With PBEsol, we obtain for Hf3ScAg4 in I4mm a conventional cell volume (16 atoms) of 302.3 Å³ and a volume per atom of 18.90 Å³.
With PBEsol, we obtain for K2GeBr3Cl2I in Cm, no. 8 a conventional cell volume of 549.5 Å³, a number of formula units Z of 2 and a volume per atom of 30.53 Å³.
Calculations on GeSi5 in Imm2, no. 44 with GFN1-xTB (tight binding) yield a conventional cell volume (Z = 2) of 268.5 Å³ and a volume per atom of 22.38 Å³.
Calculations on WLi2NaO3F3 in R3, no. 146 with r2SCAN yield a conventional cell volume (hexagonal axes) of 335.6 Å³, a number of formula units Z of 3 and a volume per atom of 11.19 Å³.
Calculations on W2Si3C5 in P3m1, no. 156 with r2SCAN yield a conventional cell volume (Z = 1) of 113.6 Å³ and a volume per atom of 11.36 Å³.
With rMS-RPBEl, we obtain for ZnTi3C in P63/mmc, no. 194 a conventional cell volume (10 atoms) of 141.5 Å³.
Calculations on CSi3 in P-4m2, no. 115 with PBE yield a conventional cell volume (4 atoms) of 59.77 Å³ and a volume per atom of 14.94 Å³.
With PET-OMat-S (machine-learned potential), we obtain for Sn2ZnMgAs4 in I-4, no. 82 a conventional cell volume (16 atoms) of 439.6 Å³.